Simulation summary

Within r²SCAN, tetragonal Ni5Ir [P4/mmm, No. 123] is found to have a computed Eg of 0.0 eV. Within HSE, triclinic (C2H6OS)(CH2Cl2) [P-1, No. 2] is found to have a computed Eg of 5.2 eV. Cs2ZnSi [Cmcm] was studied in vdW-DF3-opt1, where its computed Eg equals 0.6 eV. Within r²SCAN, orthorhombic TaMo [Cmmm, No. 65] is found to have a computed Eg of 0.0 eV.